Calculated properties

r²SCAN run on Y6P5Te (#12) finished: interband ε2 (0.5 eV) = 1.0, interband ε2 (0.75 eV) = 0.27, interband ε2 (1 eV) = 0.11, interband ε2 (1.25 eV) = 0.06, interband ε2 (1.5 eV) = 0.36, interband ε2 (2 eV) = 7.0
PBEsol run on Nb3Ta3CN2 (#156) finished: lowest optical phonon at the zone centre (negative if imaginary) = 58.14 cm⁻¹, resistivity from phonons at 300 K (in the basal plane) = 22.78 μΩ cm, resistivity from phonons at 300 K (along c) = 20.00 μΩ cm, electron-phonon coupling constant λ = 0.469, electrons' mean free path at 300 K = 5.898 nm
r2SCAN with HSE06 band edges run on antifluorite Li2O, Cu interstitial defect, in the growth that favours it most finished: formation energy with Fermi level at valence band top (charge 0) = 7.32 eV, formation energy with Fermi level at valence band top (charge -1) = 13.37 eV
r²SCAN run on Pt3Ti2Sc3 (#193) finished: largest atomic moment = 0.54 μB, magnetisation = 0.18 T, size of the spin polarisation at Fermi level = 6 %, lead of parallel spins over the best other order = 10 meV per magnetic atom
PBEsol run on GaIn2Te3 (#139) (remark: without LO-TO splitting) finished: highest zone-center phonon frequency = 124 cm⁻¹
r²SCAN run on CuIr2Ta (#139) finished: unscreened plasma energy of free electrons = 5.76 eV, least unscreened plasma energy over polarisations = 4.78 eV, lowest plasmon = 15.87 eV, sunlight absorbed by an opaque piece = 41 %, daylight through a 10 nm film = 28 %, width of hyperbolic range = 0.00 eV
MACE-MPA-0 (machine-learned potential) run on MgY3N (Pm-3m) finished: formation energy = -0.74 eV per atom
PBEsol with spin–orbit coupling run on Ir2La (#227) finished: superconducting temperature at other mu star (0.10) = 1.1 K, superconducting temperature at other mu star (0.16) = 0.28 K
r²SCAN run on Ni2Mg4La (#136) finished: electrons per atom (filled shells, La 5d) = 2.9, band centre from the Fermi level (filled shells, La 5d) = -1.98 eV, electrons per atom (filled shells, La 4f) = 0.2, band centre from the Fermi level (filled shells, La 4f) = -1.40 eV, electrons per atom (filled shells, Ni 3d) = 9.0, band centre from the Fermi level (filled shells, Ni 3d) = -1.71 eV
r²SCAN run on In5Co2Sc4 (#10) finished: field gradient Vzz (Co) = -3.45 ×10²¹ V/m², field gradient's asymmetry (Co) = 0.41, quadrupole coupling size (Co) = 35.0 MHz, highest NQR line (Co) = 7.38 MHz
r²SCAN run on InCuBaP2 (#12) finished: quadrupole coupling size (Cu) = 12.3 MHz, highest NQR line (Cu) = 6.14 MHz, field gradient Vzz (In) = 7.38 ×10²¹ V/m², field gradient's asymmetry (In) = 0.29, quadrupole coupling size (In) = 138 MHz, highest NQR line (In) = 22.8 MHz
r²SCAN run on GaRhCoV (#216) finished: permittivity at 633 nm (ε1) = 30, permittivity at 633 nm (ε2) = 22